1. Cs4Cl3F (space group Pm-3m): DFT (r2SCAN) (remark: doubtful: it includes the strain energy of another functional's geometry) energy of mixing from CsF and CsCl in the Fm-3m structure 63.59 meV/atom